[r²SCAN+rVV10] Cd3 S1 Te2 (P3m1): volume of the conventional unit cell = 187.4 Å³, number of atoms in the cell = 6
[PET-MAD-S 1.6 (machine-learned potential)] Ca1 Ga2 Po4 (I422): volume of the conventional unit cell (14 atoms) = 472.6 Å³
[r²SCAN+U] F2 Mn7 O6 (Cm): volume of the conventional unit cell (30 atoms) = 353.7 Å³
[hybrid DFT (HSE06)] Br2 Cl2 Cs2 Pt1 (Pmm2): volume of the conventional unit cell (Z = 1) = 287.6 Å³
[DFT (PBE)] bismuth vanadium tetraoxide (BiVO4) (R3): volume of the conventional unit cell (hexagonal axes) = 1373 Å³, number of formula units Z = 9
[HSE06+D3] C2H18CdN2O12S2 (P-1): volume of the conventional unit cell = 326.8 Å³, number of formula units Z = 1
[r²SCAN+U] Co2 Na3 O5 (P-1): volume of the conventional unit cell = 196.8 Å³, number of atoms in the cell = 20
[DFT (r2SCAN)] Al4 Ba1 La1 (P6/mmm): volume of the conventional unit cell (6 atoms) = 171.8 Å³
[hybrid DFT (HSE06)] Al1 As1 Ga3 Sb3 (Pm): volume of the conventional unit cell = 219.9 Å³, number of formula units Z = 1
[rev-vdW-DF2] Mo1 Pt1 S6 V1 (Cm): volume of the conventional unit cell (18 atoms) = 314.5 Å³
[DFT (LDA)] Hf1 S2 Se4 Zr2 (P3m1): volume of the conventional unit cell = 204.0 Å³, number of formula units Z = 1
[hybrid DFT (HSE06)] Cu1 Ga1 Te4 Zn2 (I-42m): volume of the conventional unit cell = 453.3 Å³, number of atoms in the cell = 16
[DFT (r2SCAN)] Ti2NbMoAl4 (Pmmm): volume of the conventional unit cell (8 atoms) = 127.0 Å³
[r²SCAN+rVV10] Yb2MgI6 (P-31m): volume of the conventional unit cell (Z = 1) = 340.2 Å³, volume per atom = 37.80 Å³
[PET-OMat-S (machine-learned potential)] Cd1 K2 P2 Rb2 (R-3m): volume of the conventional unit cell (hexagonal axes, Z = 3) = 822.9 Å³
[DFT (r2SCAN)] Ni19 Y5 (R-3m): volume of the conventional unit cell (hexagonal axes, Z = 3) = 984.2 Å³
[HISS] Ca2 Cu1 Ga1 Rh1 (Imm2): volume of the conventional unit cell = 210.5 Å³, number of formula units Z = 2
[DFT (PBEsol)] Mo1 N3 Ta2 (P-6): volume of the conventional unit cell (6 atoms) = 66.16 Å³
[r²SCAN+rVV10] Ga1 Po2 Rb1 (I4/mcm): volume of the conventional unit cell (16 atoms) = 573.3 Å³, volume per atom = 35.83 Å³
[DFT (r2SCAN)] Mg3Rh2Si (Fd-3m): volume of the conventional unit cell (96 atoms) = 1544 Å³
[DFT (r2SCAN)] As1 Ga4 Sb3 (Amm2): volume of the conventional unit cell = 461.4 Å³, number of formula units Z = 2
[SevenNet-0 (machine-learned potential)] Al4AsSb3 (R3m): volume of the conventional unit cell (hexagonal axes) = 682.8 Å³, number of formula units Z = 3
[rigid-ion Morse (force field)] pyrochlore Sc2Si2O7 (Fd-3m): volume of the conventional unit cell (Z = 8) = 852.7 Å³
[PBE+U] Er4 Gd1 Zn5 (P4/mmm): volume of the conventional unit cell = 224.3 Å³, number of atoms in the cell = 10
[HSE06+D3] Cd5 Cl1 H1 O1 S5 Zn1 (P21/m): volume of the conventional unit cell (28 atoms) = 602.3 Å³
[DFT (LDA)] germanium ditelluride (GeTe2) (P-3m1): volume of the conventional unit cell = 79.83 Å³, number of formula units Z = 1
[DFT (r2SCAN)] Al2 Ga1 In3 Sb6 (P-4m2): volume of the conventional unit cell = 385.6 Å³, number of formula units Z = 1, volume per atom = 32.13 Å³
[hybrid DFT (HSE06)] B1 Ca1 Ir2 P1 (I4mm): volume of the conventional unit cell = 153.6 Å³, number of atoms in the cell = 10
[PET-OMat-S (machine-learned potential)] C1 Sn1 Ti1 V1 (P3m1): volume of the conventional unit cell (Z = 1) = 69.51 Å³
[DFT (PBE)] Ga1 N3 Sc2 (Immm): volume of the conventional unit cell (12 atoms) = 132.3 Å³
[DFT (r2SCAN)] Pd5Pt4Si4 (I4/m): volume of the conventional unit cell (Z = 2) = 375.7 Å³
[r²SCAN+rVV10] Rb1 Sb1 Sr1 (P4/nmm): volume of the conventional unit cell = 270.0 Å³, number of atoms in the cell = 6